Q: What does DFT-r2SCAN give for SnSi9 (P2/c)?
A: The net magnetic moment is 0.00 μB/formula unit.

Task: estimate the r2SCAN+U result for B-V2O5 (C2/c).
Answer: net magnetic moment 0.00 μB/formula unit

Task: estimate the r2SCAN+rVV10 result for Li4Mg3In4Cl14 (Cmmm, orthorhombic).
Answer: net magnetic moment 0.00 μB/formula unit

Task: estimate the DFT-r2SCAN result for Ca5Si4B30 (Pmma).
Answer: net magnetic moment 0.00 μB/formula unit

Q: What does DFT-r2SCAN give for LaCoGe (I41md)?
A: The net magnetic moment is 0.00 μB/formula unit.

Task: estimate the DFT-HSE06 result for Cu3(PO4)2 (copper(II) phosphate) (P21/c, monoclinic).
Answer: net magnetic moment 0.00 μB/formula unit

Task: estimate the DFT-r2SCAN result for ZrSb (P63/mmc, hexagonal).
Answer: net magnetic moment 0.00 μB/formula unit

Q: What does r2SCAN+rVV10 give for Li4Y3PuTe8 (R-3m, rhombohedral)?
A: The net magnetic moment is 5.00 μB/formula unit.

Task: estimate the DFT-r2SCAN result for CaTiSe2 (R-3m, rhombohedral).
Answer: net magnetic moment 0.00 μB/formula unit

Q: What does PBEsol+SOC give for Cu2MoBr6 (R-3, rhombohedral)?
A: The net magnetic moment is 2.00 μB/formula unit.

Task: estimate the HISS result for BaOsF6 (R-3m, rhombohedral) (remark: another spin order may be lower).
Answer: net magnetic moment 2.0 μB/formula unit

Task: estimate the r2SCAN+rVV10 result for RbAuBr6 (F-43m, cubic).
Answer: net magnetic moment 0.00 μB/formula unit

Q: What does DFT-r2SCAN give for ScTi3S6 (P-1, triclinic)?
A: The net magnetic moment is 0.00 μB/formula unit.

Task: estimate the DFT-PBEsol result for Na2Mn3NbO8 (R-3m, rhombohedral) (remark: not the ground state).
Answer: net magnetic moment 11.8 μB/formula unit

Q: What does DFT-HSE06 give for spinel ZnNi2O4?
A: The net magnetic moment is 2.00 μB/formula unit.

Q: What does DD-RSH-CAM give for Gd3Cu2AgO6 (C2/m) (remark: another spin order may be lower)?
A: The net magnetic moment is 21.0 μB/formula unit.